Computed values

FeNaO6Cl (P312, #149) by r²SCAN+rVV10 → heat of formation -0.55 eV/atom
sodium polonide (Na2Po) (Fm-3m, #225) by r²SCAN+rVV10 shifted to the HSE06 gap → static refractive index n(0) 2.20, ε_inf 4.84, refractive index at a wavelength of 589 nm 2.54, optical absorption edge at 1 μm⁻¹ (direct transitions only) 2.01 eV, calculated onset–gap separation (E_onset − E_gap) 0.02 eV, optical absorption edge at 10 μm⁻¹ (direct transitions only) 3.04 eV
CuPt2Ge (Fmmm, #69) by r2SCAN meta-GGA → heat of formation -0.27 eV/atom
Sc2SSe2 (Immm) by DFT (PBEsol) → conduction-band effective mass 0.42 m₀
Sn7Co5 (I4mm, #107) by r2SCAN meta-GGA → mean atoms-in-molecules (AIM) charge on Co -0.35 e, mean atoms-in-molecules (AIM) charge on Sn 0.25 e
Ca2Pt7AlP3 (I-4m2), (001) surface, ending in half a plane of Ca over Pt by r2SCAN meta-GGA → work function φ 3.44 eV
TmTlTe2 (R-3m, #166) by r²SCAN+rVV10 → average on-site IFC (Tl) 25 N/m, average on-site IFC (Tm) 96 N/m, average on-site IFC (Te) 77 N/m
ScGe on SiGe(001) by r2SCAN meta-GGA → areal energy density of the interface 0.896 J/m²